According to r2SCAN+U, triclinic MnInF6 [P-1, No. 2] has an electrons per atom (filled shells, Mn 3d) of 4.7, a band centre from the valence band top (filled shells, Mn 3d) of -3.81 eV, an electrons per atom (filled shells, In 5s) of 0.4, a band centre from the valence band top (filled shells, In 5s) of -6.48 eV, an electrons per atom (filled shells, In 5p) of 0.5 and a band centre from the valence band top (filled shells, In 5p) of -4.78 eV.
At the AK13 level, SrYCuS2Se [Cmcm] shows a calculated smallest direct gap of 2.090 eV.
At the DFT (r2SCAN) level, the Ag(Zn) defect in tetragonal Y2Pd4ZnSi3 [P-4m2, No. 115] (sublattice concentration 1/4) shows a density of states within about 0.4 eV of the Fermi level of 0.517 states/eV per atom.
According to DFT (r2SCAN), monoclinic Sr6CuRu2O12 [C2/m, No. 12] has a net moment of 0.00 μB per atom.
At the DFT (r2SCAN) level, a (21-34)-oriented surface of rhombohedral Tm6ReO12 [R-3, No. 148] (Tm6ReO12 termination above Tm6ReO12) (remark: 4f moments left out) shows a moment within spheres of topmost atoms (Re) of 0.34 μB.
At the r2SCAN shifted to the HSE06 gap level, monoclinic Ba2YNpO6 [C2/m, No. 12] shows a refractive index at 589 nm (at 63° from c) of 2.00, a refractive index at 589 nm (nearly perpendicular to the ac plane) of 2.00 and a refractive index at 589 nm (at 27° from a) of 2.01.
According to r2SCAN with HSE06 band edges, the V(N) defect in chalcopyrite CaGeN2 (remark: The perfect crystal gains by a distortion that a defect or a carrier set off in another calculation, so it is probably unstable at 0 K, and these numbers are for the undistorted form) has an emission width at 300 K (hole capture at charge 0) of 0.56 eV.
At the at 0 K, r2SCAN level, tetragonal LiAlSi2As4 [I-4, No. 82] shows a largest clamped Pockels coefficient r of 2.81 pm/V, a clamped n³r in the best direction of 80.9 pm/V and a largest clamped n³r over the permittivity along the field of 7.29 pm/V.
According to DFT (r2SCAN), monoclinic FeSeS [P2_1/c, No. 14] (temperature: 300 K) has a lattice thermal conductivity (a) of 23 W/(m K), a lattice thermal conductivity (b) of 24 W/(m K) and a lattice thermal conductivity (c) of 25 W/(m K).
According to DFT (r2SCAN), monoclinic Au2ZnAl [Cm, No. 8] has a colour CIELAB (L*) of 87, a colour CIELAB (a*) of 3, a colour CIELAB (b*) of 3 and a colour CIELAB (C*) of 4.
According to DFT (r2SCAN), KPrPdO3 [C2/m] has an electron density of states mass of 2.4 m_e, an effective density of conduction states at 300 K of 9.5e+19 per cm³, a distance to the next conduction band of 0.09 eV, a hole mass of 3.2 m_e, a hole density of states mass of 8.1 m_e and an effective density of valence states at 300 K of 5.8e+20 per cm³.
At the DFT (r2SCAN) level, tetragonal La2Pd4ZnAs3 [P-4m2, No. 115] shows a shear modulus of 34.3 GPa, a Young's modulus of 93.5 GPa, a Poisson ratio of 0.36, a density of 8.51 g/cm³, a hydrostatic bulk modulus of 113 GPa and a universal anisotropy index of 0.54.
At the r2SCAN+U+rVV10 level, orthorhombic Na5CrCl8 [Cmmm, No. 65] shows a magnetisation of 0.11 T.
According to B3LYP, trigonal Cs3Bi2I6Cl3 [P-3m1, No. 164] (structure relaxed with r2SCAN+rVV10) (remark: it relaxed far from the starting structure) has a calculated least direct gap of 3.07 eV. Experiment gives Cs3Bi2I6Cl3 (P-3m1) an optical gap of 2.07 eV.
At the DFT (r2SCAN) level, tetragonal ZrInAl2 [I4/mmm, No. 139] shows a volume of 19.3 Å³ per atom.
According to hybrid DFT (HSE06), a (0001)-oriented surface of trigonal ScAl2F9 [P-3m1, No. 164] (a half layer of F termination above Al, from the bulk band edges) has a surface electron affinity of 3.54 eV.
At the DFT (r2SCAN) level, tetragonal Ba6Zn6HfS14 [I4/mcm, No. 140] shows a mean electron mass of 1.50 electron masses.
According to r2SCAN+U, orthorhombic NiMnPt2O6 [Cmmm, No. 65] has a calculated least direct gap of 0.54 eV.
At the DFT (r2SCAN) level, rhombohedral BaMgPd2 [R-3m, No. 166] shows a unscreened plasma energy of free electrons of 4.21 eV, a least unscreened plasma energy over polarisations of 2.98 eV, a lowest plasmon of 6.13 eV, a sunlight absorbed by an opaque piece of 45 %, a daylight through a 10 nm film of 44 % and a width of hyperbolic range of 0.00 eV.
At the r2SCAN with HSE06 band edges level, Ta on Nd's site in Sr2NdTaO6 [P21/c] shows a zero phonon line (hole capture at charge +1) of 4.46 eV, a relaxation energy (hole capture at charge +1) of 1.13 eV, a mean phonon energy (hole capture at charge +1) of 73 meV, a lower bound on the Huang Rhys factor (hole capture at charge +1) of 15.5, a classical barrier to nonradiative capture (hole capture at charge +1) of 2.46 eV and an emission peak if radiative (hole capture at charge +1) of 3.33 eV.
According to DFT (r2SCAN), orthorhombic Hf5Sn2 [Cmcm, No. 63] has a mean Bader charge (Hf) of 0.73 e and a mean Bader charge (Sn) of -1.82 e.
According to hybrid DFT (HSE06), orthorhombic TcF6 [Pnma, No. 62] has a calculated least direct gap of 1.79 eV.
According to r2SCAN+rVV10, monoclinic KNaLaCl5 [C2/c, No. 15] has an electron density of states mass of 33 m_e, an effective density of conduction states at 300 K of 4.8e+21 per cm³, a distance to the next conduction band of 0.00 eV, a hole mass of 4.2 m_e, a hole density of states mass of 6.1 m_e and an effective density of valence states at 300 K of 3.7e+20 per cm³.
At the DFT (r2SCAN) level, monoclinic Ba2SrRhO6 [C2/m, No. 12] shows a mean phonon frequency (Ba) of 84 cm-1, a mean phonon frequency (Sr) of 169 cm-1, a mean phonon frequency (Rh) of 265 cm-1 and a mean phonon frequency (O) of 356 cm-1.
At the strained cells' levels (r2SCAN, without spin-orbit coupling) level, rhombohedral ZnInAsSe [R3m, No. 160] shows a holes' deformation potential of 3.1 eV.
At the r2SCAN+rVV10 with HSE06 band edges level, the Fe(Zn) defect in orthorhombic ordered Hg0.25Zn0.75Se [Pmn2_1, No. 31] (site at 0 0.83 0.49, multiplicity 2, Wyckoff letter a) (remark: further charges may be stable) shows a unpaired electrons (charge +1) of 5 and a unpaired electrons (charge 0) of 4.
At the r2SCAN+rVV10 level, monoclinic CaY3Sb4 [P2/c, No. 13] shows a states at the Fermi level per eV per atom of its element (Ca 3d) of 0.21, a states at the Fermi level per eV per atom of its element (Y 4d) of 0.18, a states at the Fermi level per eV per atom of its element (Sb 5s) of 0.003 and a states at the Fermi level per eV per atom of its element (Sb 5p) of 0.47.
According to DFT (r2SCAN), a randomly mixed alloy of Y0.75In0.25TaO4 [P2/c, No. 13] has a mixing energy of 15.6 meV/atom, an interaction parameter of 0.499 eV per shared site, a density of 7.60 g/cm³ and a volume above Vegard's law of 1.3 %.
At the DFT (r2SCAN) level, Ba2BiZnO6 [Fm-3m] shows an interband ε2 (3 eV) of 1.9 and an interband ε2 (5 eV) of 1.3.
At the hybrid DFT (HSE06) level, monoclinic SrCrO4 [P2_1/c, No. 14] shows a calculated least direct gap of 4.46 eV.
At the r2SCAN shifted to the HSE06 gap level, zeolite SSZ-24 (SiO2) [P6/mcc] shows a refractive index at long wavelengths of 1.36, an electronic permittivity of 1.84, a refractive index at 589 nm of 1.36, a birefringence at long wavelengths of 0.001, a birefringence at 589 nm of 0.001 and a Abbe number of 87. As measured, SiO2 (amorphous) has an electronic permittivity of 2.13 (293 K, square of refractive index). As measured, SiO2 (amorphous, fused quartz) has a refractive index of 1.46 (visible). As measured, SiO2 (phase not stated) has a size of the birefringence of 0.009.
At the r2SCAN+U level, orthorhombic ZnFeGaO4 [Imma, No. 74] shows a rms displacement at 298 K (Zn, a) of 0.071 Å, a rms displacement at 298 K (Zn, b) of 0.073 Å, a rms displacement at 298 K (Zn, c) of 0.071 Å, a rms displacement at 298 K (Fe, a) of 0.070 Å, a rms displacement at 298 K (Fe, b) of 0.062 Å and a rms displacement at 298 K (Fe, c) of 0.066 Å.